1. Ba8IrZn2 in C2/m: r2SCAN+rVV10 energy above the ground-state hull 67 meV atom⁻¹, cohesive energy E<sub>c</sub> 2.72 eV atom⁻¹, volumetric mass density 4.31 g/cc, formation enthalpy with spin-orbit coupling -0.092 eV atom⁻¹
2. Rh<sub>0.222</sub>Al<sub>3.778</sub>C<sub>3</sub> in R-3m, random mixed crystal: DFT-r2SCAN formation energy from the elements -0.1 eV atom⁻¹
3. LiGdCl<sub>4</sub>(001) slab in I4<sub>1</sub>/a, terminated by 2 Cl, with LiGd beneath, from the bulk band edges: DFT-r2SCAN E<sub>vac</sub> − E<sub>CBM</sub> 4.8 eV
4. Ba2ScS4 in I4/mmm: BLYP (remark: doubtful: the average over energy may be far from the value at the Fermi level itself, and can even change the other way) density of states within about 0.2 eV of the Fermi energy 1.076 states/eV per atom
5. CaNb<sub>2</sub>O<sub>4</sub>(011)/BaBr<sub>2</sub>(101) interface: r2SCAN+rVV10 work of separation per unit area 0.928 J/m^2, minimum distance across the interface d<sub>min</sub> 2.59 angstrom, interface dipole Δ -1.04 eV
6. Ru<sub>2</sub>RhAl<sub>3</sub> in Cmmm: DFT-r2SCAN theoretical E<sub>g</sub> 0.0 eV
7. Zr3RuRh2 in P-3m1, (10-10) surface, 8.0 Å film: r2SCAN+rVV10+SOC (remark: doubtful: it includes the strain energy of another functional's geometry) specific surface energy 2.1 J/m^2
8. Li<sub>3</sub>B<sub>7</sub>O<sub>12</sub> in P-1, p-type transport: HSE06 with spin–orbit coupling (remark: The holes are so heavy that they may hop rather than move in bands, which the calculation assumes) (S²σ/τ)_max at T = 300 K 5.9 ×10¹⁰ W/(m K² s), (S²σ/τ)_max at T = 600 K 5.4 ×10¹⁰ W/(m K² s), (S²σ/τ)_max at T = 900 K 5.7 ×10¹⁰ W/(m K² s)
9. LaBi<sub>5</sub>O<sub>9</sub> in Cm: r2SCAN with spin–orbit coupling (remark: The undoped crystal's own electrons and holes change the coefficient by 10 μV/K or more up to 10¹⁸ per cm³ at 900 K, and the second set's often at heavier doping and lower temperature too. Those values hang on the gap, and on giving electrons and holes the same relaxation time. r2SCAN usually makes a gap too narrow. HSE06 gives these bands a gap of 2.06 eV) intrinsic Seebeck coefficient at 900 K -503 μV/K
10. ordered In<sub>0.5</sub>Ga<sub>1.5</sub>O<sub>3</sub> in Cm: DD-r2SCANH with spin-orbit coupling DD-r²SCANH direct–fundamental gap difference E<sub>g</sub>,dir − E<sub>g</sub> 0.28 eV
11. CsCrSe<sub>2</sub> in R-3m: DFT-r2SCAN formation energy from the elements -1.1 eV atom⁻¹
12. Ta<sub>3</sub>AlC<sub>2</sub> MAX phase, uniaxial [1-100] strain of +1.5%: DFT-r2SCAN lowest optical phonon frequency at Γ (imaginary shown as negative) 49.87 1/cm
13. Cd<sub>4</sub>BeS<sub>5</sub> in I-4: r2SCAN, quasi-harmonic to first order r²SCAN orientation-averaged coefficient of linear thermal expansion at 300 K 5.6 ×10⁻⁶ K⁻¹, mean α<sub>L</sub> (r²SCAN, 300–1000 K) 6.6 ×10⁻⁶ K⁻¹, average Grüneisen parameter at 300 K (r2SCAN) 0.67, r2SCAN thermal pressure coefficient at 300 K 1.10 MPa/K
14. Sc<sub>2</sub>RuGe in P4/mmm: DFT-r2SCAN imaginary part of the dielectric constant due to interband transitions at 0.5 eV 4.9, imaginary part of the dielectric constant due to interband transitions at 0.75 eV 28, imaginary part of the dielectric constant due to interband transitions at 1 eV 36, imaginary part of the dielectric constant due to interband transitions at 1.25 eV 41, imaginary part of the dielectric constant due to interband transitions at 1.5 eV 34, imaginary part of the dielectric constant due to interband transitions at 2 eV 22
15. HfZr<sub>2</sub>Sn in P4/mmm: DFT-r2SCAN free-carrier plasma energy without interband screening 3.86 eV, lowest bulk plasmon energy 16.71 eV, −ε<sub>1</sub>/ε<sub>2</sub> at 633 nm 0.30, total solar absorptance of an opaque surface 40 %, luminous transmittance T<sub>lum</sub> for a 10 nm thin film 29 %, spectral width of the indefinite-permittivity range 0.00 eV
16. Ag<sub>8</sub>Al<sub>6</sub>RhHfF<sub>32</sub>(100) slab in P-1: DFT-r2SCAN (remark: perhaps lowered by a distortion) specific surface energy 0.5 J/m^2
17. glassy tantalum scandium oxide (Ta<sub>0.89</sub>Sc<sub>0.11</sub>O<sub>2.39</sub>): r2SCAN+rVV10 (remark: a learned potential made the glass; this method failed its lab check; its conductivities tend to be low) κ<sub>AF</sub> at 100 K 0.345 W/mK, κ<sub>AF</sub> at 150 K 0.467 W/mK, κ<sub>AF</sub> at 200 K 0.556 W/mK, κ<sub>AF</sub> at 250 K 0.622 W/mK, κ<sub>AF</sub> at 400 K 0.735 W/mK, κ<sub>AF</sub> at 500 K 0.773 W/mK
18. NaNb3O8 in Ibam, holes: HSE06 with spin–orbit coupling S at carrier concentration 1e+18 cm⁻³ and T = 600 K 750 μV/K, S at carrier concentration 1e+19 cm⁻³ and T = 600 K 551 μV/K, S at carrier concentration 1e+20 cm⁻³ and T = 600 K 353 μV/K, S at carrier concentration 1e+21 cm⁻³ and T = 600 K 155 μV/K
19. PbNb(PO<sub>4</sub>)<sub>2</sub> in C2/m: DFT-r2SCAN effective mass of holes in the b direction 6.3 m₀, hole effective mass m<sub>h</sub>* at 2° from [001] 34 m₀
20. Tl2PbGeS4 in P21/c: r2SCAN shifted to the HSE06 gap with spin–orbit coupling theoretical energy difference ΔE (absorption onset minus band gap) 0.14 eV, direct absorption edge (α = 10 μm⁻¹) 2.63 eV, optical absorption coefficient for vertical transitions at a wavelength of 589 nm 0.00 per μm, theoretical maximum power conversion efficiency of a 0.5 μm thick solar cell from direct absorption 16.3 %
21. nowackiite (Cu<sub>6</sub>Zn<sub>3</sub>As<sub>4</sub>S<sub>12</sub>), small hole polaron: DFT-r2SCAN (remark: no self-trapped carrier was found) trapping energy E<sub>trap</sub> 0.00 eV
22. ordered Cd<sub>0.75</sub>Zn<sub>0.25</sub>Te in P-43m, Al substituting for Zn (AlZn): DFT-HSE06 (+/0) thermodynamic transition level above the valence band edge 1.70 eV, (+/0) thermodynamic transition level below the conduction band edge 0.01 eV
23. Ce(IO<sub>3</sub>)<sub>4</sub> in P4<sub>2</sub>/n: DFT-HSE06 electronic dielectric constant 4.21, refractive index (RI) 2.05, optical anisotropy Δn 0.129, reflectivity below the band gap 0.119, optical polarizability 31.4 Å³ per formula unit
24. Cd(NO<sub>3</sub>)<sub>2</sub>·4H<sub>2</sub>O in Fdd2: r2SCAN+rVV10 energy separation between the two highest valence bands 0.00 eV